Computed values

## CoHC5O4 (space group C2/m)
r2SCAN results
other spins edge below the valence band top: 0.86 eV
other spins edge above the conduction band bottom: 0.25 eV

## SrMnCr2O8 (space group P-3m1)
r²SCAN+U results
other spins edge below the valence band top: 1.08 eV
other spins edge above the conduction band bottom: 0.13 eV

## KMnRhCl6 (space group P312)
r²SCAN+U+rVV10 results
other spins edge below the valence band top: 0.18 eV
other spins edge above the conduction band bottom: 0.00 eV

## TaVF6 (space group R-3m)
r²SCAN+U results
other spins edge below the valence band top: 1.04 eV
other spins edge above the conduction band bottom: 0.50 eV

## monoclinic double perovskite Lu2NiMnO6
r²SCAN+U results
other spins edge below the valence band top: 0.37 eV
other spins edge above the conduction band bottom: 0.78 eV

## V5W(PO4)6 (space group P1)
r²SCAN+U results
other spins edge below the valence band top: 0.43 eV
other spins edge above the conduction band bottom: 0.17 eV

## Li2EuHfF8 (space group I-4)
r2SCAN results
other spins edge below the valence band top: 6.97 eV
other spins edge above the conduction band bottom: 0.00 eV

## SrEuBr2F2 (space group P4mm)
r²SCAN+rVV10 results
other spins edge below the valence band top: 4.17 eV
other spins edge above the conduction band bottom: 0.18 eV

## BiCu2RuO6 (space group C2/c)
r²SCAN+U results
other spins edge below the valence band top: 0.55 eV
other spins edge above the conduction band bottom: 0.00 eV

## Li4MnTiO6 (space group C2)
r²SCAN+U results
other spins edge below the valence band top: 0.15 eV
other spins edge above the conduction band bottom: 0.52 eV

## Na2Ca2F7 (space group P-4m2)
r2SCAN results
other spins edge below the valence band top: 0.02 eV
other spins edge above the conduction band bottom: 6.31 eV

## SrNiUSe3 (space group Cmcm)
r2SCAN results
other spins edge below the valence band top: 0.31 eV
other spins edge above the conduction band bottom: 0.48 eV

## CsGeVF6 (space group P1)
r²SCAN+U results
other spins edge below the valence band top: 1.83 eV
other spins edge above the conduction band bottom: 1.20 eV

## Ti4V(PO4)6 (space group R-3)
r²SCAN+U results
other spins edge below the valence band top: 1.83 eV
other spins edge above the conduction band bottom: 0.04 eV

## InRuI6 (space group C2)
r²SCAN+rVV10 results
other spins edge below the valence band top: 0.22 eV
other spins edge above the conduction band bottom: 1.16 eV

## Mg3MnO2(BO3)2 (space group C2/m)
r²SCAN+U results
other spins edge below the valence band top: 0.12 eV
other spins edge above the conduction band bottom: 0.75 eV